| compound | symmetry | system | functional | remark | result |
|---|---|---|---|---|---|
| MgAl2S4 | R-3m | - | r²SCAN+rVV10 | - | modulus of elasticity in shear 24 GPa; Young's modulus E 60 GPa |
| AgPt2S3 | P-3m1 | - | r²SCAN | - | electron band mass 0.28 m0 |
| Mg2SrZn2 | C2/m | - | r²SCAN | - | Sr 4d PDOS at E_F (states/eV/Sr atom) 1.02; Zn 3d PDOS at E_F (states/eV/Zn atom) 0.006 |
| tetragonal K2MgH4 (001)/tetragonal InGaAs2 (100) [zincblende (110)] | - | - | r²SCAN+rVV10 with HSE06 band edges | - | valence-band offset (K2MgH4 minus InGaAs2) -2.15 eV; conduction-band offset (K2MgH4 minus InGaAs2) 1.90 eV |
| (NO2)2(S3O10) | Cc | - | r²SCAN+rVV10 | - | formation energy relative to the convex hull 0.0 meV atom⁻¹; cohesive energy E_c 3.95 eV/atom; volumetric mass density 2.32 g/cm^3 |
| Co3NbSi3Ta2(131) slab | Amm2 | - | r²SCAN | - | surface energy 2.4 J/m2 |
| LaTi0.25Co0.75O3 | Pnma | random alloy | r²SCAN+U | - | average Ti–O nearest-neighbor distance 1.97 Å; average Co–O nearest-neighbor distance 2.03 Å |
| CoTaY | P4/nmm | - | r²SCAN | - | average Bader charge of Y 1.44 e; average Bader charge of Ta 0.58 e; average Bader charge of Co -2.02 e |
| BeSe2Zn | Pna21 | - | r²SCAN | - | powder SHG coefficient 6.67 pm/V; max. d_SHG (all polarizations parallel) 14.2 pm/V; Miller's rule coefficient Δ 0.055 pm/V |
| Co2Fe3Mn6Ni | Cm | Cm configuration, 33% heteroatomic pairs | MACE-MPA-0 (machine-learned potential) | - | ΔH_f 0.0 eV/atom |
| CsAgZrS3 | P21/m | - | r²SCAN+rVV10 | - | Cs-site V_zz -7.58 ×10²¹ V/m²; asymmetry parameter η of the Cs EFG tensor 0.95; magnitude of the Cs quadrupole coupling constant 0.628 MHz; highest nuclear quadrupole resonance frequency of cesium 0.122 MHz; Ag-site V_zz -0.85 ×10²¹ V/m²; asymmetry parameter η of the Ag EFG tensor 0.32 |
| Y2ScInS6 | R3 | Mn on Sc's site | HSE | further charges may be stable | transition level ε(0/3+) measured from the VBM 0.62 eV; transition level ε(0/3+) measured down from the CBM 2.03 eV; acceptor ionization energy (-/0) 0.71 eV; transition level ε(-/0) measured down from the CBM 1.94 eV |
| Ga4NiPtSc2 | Amm2 | - | r²SCAN | - | average interband contribution to Im(ε) in the 800–2500 nm range 26 |
| BiInO8V2 | P-3m1 | - | r²SCAN + spin-orbit coupling | - | SOC-induced valence-band spin splitting 0.00 meV; valence-band spin-splitting coefficient α 0.00 eV Å; SOC-induced conduction-band spin splitting 0.00 meV; SOC-induced spin-splitting parameter α (conduction band) 0.00 eV Å |
| BHfIrRu2 | P4/mmm | - | r²SCAN | - | magnitude of the Ru quadrupole coupling constant 57.6 MHz; asymmetry parameter η of the B EFG tensor 0.00 |
| In2Pd3W | P4/mmm | - | GGA-PBEsol | - | lowest zone-center optical phonon frequency (negative if imaginary) 59.13 cm⁻¹ |
| AsPtSm | P63/mmc | - | r²SCAN | - | real part of the dielectric function at 633 nm 5.7; imaginary part of the relative permittivity at 633 nm 15 |
| CdCu2Mg2 | I4/mmm | - | r²SCAN | - | lowest zone-center optical phonon frequency (negative if imaginary) 50.86 cm⁻¹ |
| hexagonal close-packed nickel | - | - | GGA-PBEsol | - | electronic mean free path λ at T = 300 K weighted by contribution to the current 57 nm; transport spin polarization P (majority minus minority) 85 % |
| Ag2Cu2F7 | C2/m | - | r²SCAN+U | - | DOS(E_F) 0.19 per eV per atom |
| GaMoO6Pa | P42nm | - | r²SCAN shifted to the HSE06 gap | - | n_⊥c (λ = 589 nm) 2.44; n_c(589 nm) 2.46 |
| TlPO4·H2O | P-1 | - | r²SCAN | - | effective mass of holes at 10° to the b-axis 2.6 m0; hole effective mass at 10 degrees from the direction perpendicular to the bc plane 5.9 m0; hole mass 8° off the c-axis 11 m0 |
| Fe3Ga3Mn2 | Pmmm | - | r²SCAN + spin-orbit coupling | - | spin magnetization 1.52 T |
| IrK2Na2O4(10-2) slab | P21/c | K-terminated, with Na beneath | r²SCAN | - | sphere-integrated magnetic moment of the topmost iridium atoms 1.19 μB |